{"formula": "CaMgCuAl", "sg": "C2/m", "xc": "r2SCAN", "unscreened intraband plasma energy [eV]": 4.85, "lowest bare plasma energy over all polarisations [eV]": 3.92, "lowest plasmon energy [eV]": 11.95, "plasmonic quality factor −ε_1/ε_2 at 633 nm": 1.0, "fraction of incident sunlight absorbed by an opaque specimen [%]": 25, "daylight transmittance of a 10 nm film [%]": 32}
{"formula": "Cu2As2O7", "sg": "C2/m, No. 12", "xc": "r2SCAN", "avg. spin mag. moment per Cu (own + induced) [μ_B]": 1}
{"formula": "α-GaF3", "xc": "revPBE", "formation energy from the elements [eV/atom]": -2.5, "lab value": "formation enthalpy -1163 kJ/mol, or -3.0134 eV/atom (hexagonal)"}
{"formula": "TiSSe", "case": "isolated sheet, ε_yy = +4%, other strain components zero, y in-plane and ⊥ shortest lattice vector", "xc": "GFN1-xTB (tight binding)", "strain energy per atom [meV per atom]": 6.990, "uniaxial stress as force per unit width (positive for tension) [N/m]": 1.658}